Calculated properties

According to DFT (r2SCAN), Y3InRh4O12 (space group Pmc21) has a total magnetic moment per formula unit of 0.00 μB. According to r2SCAN+U+rVV10, RbAgNiCl6 (space group P312) has a magnetic moment of 0.00 μB per formula unit. According to DFT (PBE), NiFe (space group Pm-3m) has a total spin moment per formula unit of 3.55 μB. At the r2SCAN+rVV10 level, SrGe2Se3 (space group P-3m1) shows a magnetic moment per formula unit of 0.00 μB. At the DFT (r2SCAN) level, Ni15PdAl4 (space group P4/mmm) shows a magnetic moment of 6.12 μB per formula unit. At the DFT (PBE) level, SrTiTeO6 (space group P312) shows a total magnetic moment of 0.00 μB per formula unit. According to DFT-LDA, B2 CoFe (space group Pm-3m) has a net magnetic moment of 4.32 μB per formula unit. According to r2SCAN+D3(BJ), VPd6In (space group P4/mmm) (remark: other calculations of this phase find no net moment) has a total magnetic moment of 1.14 μB/formula unit. At the r2SCAN+U level, NaVSi2O6 (space group C2/c) shows a net magnetic moment of 0.00 μB per formula unit. According to DFT-LDA, MnNiAg2 (space group P4/mmm) (remark: another spin order may be lower) has a magnetic moment of 4.15 μB/formula unit. According to DFT (r2SCAN), Al8Sn (space group I4/mmm) has a net magnetic moment of 0.00 μB per formula unit. At the r2SCAN+rVV10 level, Cs2PdF4 (space group I4/mmm) shows a M_tot per f.u. of 0.00 μ_B.